Computed values

Hf3ZrO8 (space group I-42m)
functional: DFT-PBEsol
cell volume V: 263.7 Å³
number of atoms in the cell: 24

SrRh₂P₂ (space group P3₂21, no. 154)
functional: DFT-r2SCAN
unit cell volume (15 atoms): 277.0 Å³
volume per atom: 18.47 Å³

Sr₃In(BO₃)₃ (space group R3̄, no. 148)
functional: DFT-r2SCAN
volume of the conventional unit cell (hexagonal axes): 1183 Å³
number of atoms in the cell: 96

Hf3Ru3As2P (space group P-62m)
functional: DFT-r2SCAN
conventional cell volume: 140.5 Å³
number of formula units Z: 1
volume per atom: 15.61 Å³

Fe₂PtCoNi₄ (space group P4/mmm, no. 123)
functional: DFT-r2SCAN
cell volume V: 92.79 Å³
number of atoms in the cell: 8
volume per atom: 11.60 Å³

Ba2SrHf3O9 (space group P4/mmm)
functional: MACE-MPA-0 (machine-learned potential)
volume of the unit cell (15 atoms): 219.6 Å³

siderite (iron carbonate) (space group R3̄c, no. 167)
functional: DFT-PBEsol
conventional cell volume (hexagonal axes): 282.0 Å³
number of formula units Z: 6

CoNiGeSi (space group Pm, no. 6)
functional: MACE-MPA-0 (machine-learned potential)
unit-cell volume (8 atoms): 101.2 Å³

DyAsO4 (space group I41/amd)
functional: DFT-PBE
unit-cell volume (Z = 4): 323.8 Å³

CrP2N5 (space group C2/m)
functional: r2SCAN+rVV10
cell volume (32 atoms): 386.6 Å³
volume per atom: 12.08 Å³

Zn₃SnTe₄ (space group I4̄2m, no. 121)
functional: AM05
cell volume V (16 atoms): 512.5 Å³

YCuSi (space group P4/nmm, no. 129)
functional: r2SCAN+rVV10
volume of the conventional unit cell: 109.0 Å³
number of atoms in the cell: 6